Simulation summary

According to r²SCAN+rVV10, amorphous Ga2O3-doped In2O3 (22 mol% Ga2O3) (remark: a learned potential made the glass; this method failed its lab check; its conductivities tend to be low) has an Allen-Feldman thermal conductivity at 300 K of 0.792 W m⁻¹ K⁻¹ and an α(300 K) of 0.316 mm²/s.

At the r²SCAN+rVV10 level, amorphous Ge20Te52S28 (remark: a learned potential made the glass; this method failed its lab check; its conductivities tend to be low) shows an Allen-Feldman thermal conductivity at 300 K of 0.129 W m⁻¹ K⁻¹ and an α(300 K) of 0.108 mm²/s.

At the r²SCAN+rVV10 level, a-Te50Ge38In12 (remark: a learned potential made the glass; this method failed its lab check; its conductivities tend to be low) shows an Allen-Feldman thermal conductivity at 300 K of 0.164 W m⁻¹ K⁻¹ and an α(300 K) of 0.126 mm²/s.

According to r²SCAN+rVV10, amorphous Ga50Zn27In23 oxide (remark: a learned potential made the glass; this method failed its lab check; its conductivities tend to be low) has an Allen-Feldman thermal conductivity at 300 K of 0.803 W m⁻¹ K⁻¹ and an α(300 K) of 0.309 mm²/s.

At the r²SCAN+rVV10 level, a-(SiO2)0.675(Na2O)0.325 (remark: a learned potential made the glass; this method failed its lab check; its conductivities tend to be low) shows an Allen-Feldman thermal conductivity at 300 K of 0.715 W m⁻¹ K⁻¹ and an α(300 K) of 0.364 mm²/s.

At the r²SCAN+rVV10 level, a-Te57Ge37Ga6 (remark: a learned potential made the glass; this method failed its lab check; its conductivities tend to be low) shows an Allen-Feldman thermal conductivity at 300 K of 0.160 W m⁻¹ K⁻¹ and an α(300 K) of 0.125 mm²/s.

At the r²SCAN+rVV10 level, a-SiO2–La2O3–MgO–K2O (82 mol% SiO2, 6 mol% La2O3, 8.7 mol% MgO, 3.3 mol% K2O) (remark: a learned potential made the glass; this method failed its lab check; its conductivities tend to be low) shows an Allen-Feldman thermal conductivity at 300 K of 0.774 W m⁻¹ K⁻¹ and an α(300 K) of 0.420 mm²/s.

According to r²SCAN+rVV10, a-Zr0.4Hf0.39Al0.21O1.7N0.13 (remark: a learned potential made the glass; this method failed its lab check; its conductivities tend to be low) has an Allen-Feldman thermal conductivity at 300 K of 0.935 W m⁻¹ K⁻¹ and an α(300 K) of 0.371 mm²/s.